Calculated properties

## GdCu2Si2 in I4/mmm, #139
r2SCAN results
field gradient Vzz (Gd): 2.97 ×10²¹ V/m²
field gradient's asymmetry (Gd): 0.00
quadrupole coupling size (Gd): 91.2 MHz
highest NQR line (Gd): 45.6 MHz
field gradient Vzz (Cu): -1.46 ×10²¹ V/m²
field gradient's asymmetry (Cu): 0.01

## Nb2Mn3Fe in P63/mmc, #194
r2SCAN results
bulk modulus: 140 GPa

## Fr3Sb in P63/mmc, #194
r2SCAN+rVV10 results
interband ε2 (0.5 eV): 1.3
interband ε2 (0.75 eV): 2.0
interband ε2 (1 eV): 5.0
interband ε2 (1.25 eV): 5.9
interband ε2 (1.5 eV): 3.9
interband ε2 (2 eV): 5.3

## RbPtUSe3 in Cmcm, #63
r2SCAN+rVV10 results
sizes of spin moments (with spin-orbit coupling, U): 1.62 μB

## interface of Al0.1875Ga0.8125N with Al0.0625Ga0.9375N (substrate: GaN(0001))
HSE06 with spin–orbit coupling results
remark: this method failed a lab check: barrier for holes
hole barrier from the first layer into the second: -0.095 eV

## Ag3PdCl8 in R-3m, #166
r2SCAN+rVV10 results
resistivity times mean free path along worst axis: 163 ×10⁻¹⁶ Ω m²
spin polarisation of current: -98 %

## Zr8In in I4/mmm, #139
r2SCAN results
absorption of a small sphere in water (400 to 700 nm): 15 μm²/μm³
absorption of a small sphere in water (700 to 1350 nm): 4.2 μm²/μm³

## La4Rh2I in R-3m, #166
r2SCAN+rVV10 results
interband ε2 (0.5 eV): 34
interband ε2 (0.75 eV): 27
interband ε2 (1 eV): 28
interband ε2 (1.25 eV): 27
interband ε2 (1.5 eV): 16
interband ε2 (2 eV): 10

## SrMg2BiSb in P3m1, #156
HSE06 with spin–orbit coupling results
undoped conductivity over relaxation time (a, 600 K): 0.0019 ×10¹⁸ per Ω m s
undoped conductivity over relaxation time (a, 900 K): 0.057 ×10¹⁸ per Ω m s
undoped conductivity over relaxation time (c, 600 K): 0.00066 ×10¹⁸ per Ω m s
undoped conductivity over relaxation time (c, 900 K): 0.022 ×10¹⁸ per Ω m s

## Sr8Bi5As in I-4, #82
r2SCAN+rVV10 results
states at the Fermi level per eV per atom of its element (Sr 4d): 0.33
states at the Fermi level per eV per atom of its element (Bi 6s): 0.007
states at the Fermi level per eV per atom of its element (Bi 6p): 1.43
states at the Fermi level per eV per atom of its element (As 4s): 0.006
states at the Fermi level per eV per atom of its element (As 4p): 0.49

## CuTi16S32 in R3m, #160
r2SCAN results
mean Bader charge (Cu): 0.63 e
mean Bader charge (Ti): 1.86 e
mean Bader charge (S): -0.95 e

## zinc thioaluminate in P-42m, #111
r2SCAN results
energy above hull: 16 meV/atom
cohesive energy: 4.11 eV/atom
density: 2.85 g/cm³
experimental value: ZnAl2S4 (wurtzite, P63mc): density 2.727 g/cm³ (prepared at 1100 C, X-ray diffraction)